r2SCAN predicts that neutral v_Y (13-fold site) in a sheet of Br2 O1 Y2 (20-atom host supercell) has an out-of-plane distance between the outermost atoms of 6.779 Å and a greatest distance moved by any host atom of 2.644 Å.

r2SCAN gives neutral v_S (site 1 of 8) in a sheet of hafnium zirconium titanium sulfide (HfZr2TiS8) (36-atom host supercell) an out-of-plane distance between the outermost atoms of 3.076 Å, a mean outward relaxation of the nearest neighbours around the defect of 0.391 Å and a greatest distance moved by any host atom of 0.417 Å.